Simulation summary

Compound  Space group  System  Theory  Remark  Result
wurtzite MgTe  P6_3mc, hexagonal  under biaxial strain of +0.75% in the (0001) plane  MACE-MPA-0+D3(BJ) (machine-learned potential)  without LO-TO splitting  highest zone-center phonon frequency 250 cm-1
ZrGeSb  P4/nmm, tetragonal  -  GGA-PBEsol  -  resistivity from phonons at 300 K (in the basal plane) 14.46 μΩ cm; resistivity from phonons at 300 K (along c) 63.10 μΩ cm; electron-phonon coupling constant λ 0.307; electrons' mean free path at 300 K 10.28 nm
sodium copper titanium selenide NaCu3TiSe4  P-43m, cubic  temperature: 300  Boltzmann equation in PET-MAD, on a structure that the potential relaxed and DFT didn't  -  share of the lattice thermal conductivity that is tunnelling between modes at 300 K by the Boltzmann equation in a learned potential 9 %; share of the heat-carrying phonons' scattering that is by four-phonon collisions at 300 K by the Boltzmann equation in a learned potential 15 %; free path beyond which half of the heat is carried at 300 K by the Boltzmann equation in a learned potential 14.5 nm; lattice thermal conductivity along a at 300 K by the Boltzmann equation in a learned potential 1.74 W/(m K); lattice thermal conductivity along b at 300 K by the Boltzmann equation in a learned potential 1.74 W/(m K); lattice thermal conductivity along c at 300 K by the Boltzmann equation in a learned potential 1.74 W/(m K)
Pb3Se2Te  Immm, orthorhombic  -  GGA-PBE  -  computed band gap 0.4 eV